First-principles data

Cu₂InAlSeS₃(100) surface [P1, no. 1], Cu termination above S, from the bulk band edges by DFT (r2SCAN) => surface electron affinity (EA) 4.33 eV
scheelite-type BaMoO₄ by DFT (r2SCAN) => CBM shift per unit temperature at 300 K excluding lattice expansion -0.77 meV/K, zero-point renormalization of the conduction band minimum at fixed lattice parameters -370 meV, phonon-induced CBM shift at T = 300 K in a fixed cell -512 meV
Cd2Pb2ZnSe5 [R3m] by Hartree-Fock => volume per atom 34.5 Å3/atom
NbMo2 [Cmmm] by PET-OMAD-S (machine-learned potential) => volume per atom 16.0 Å3/atom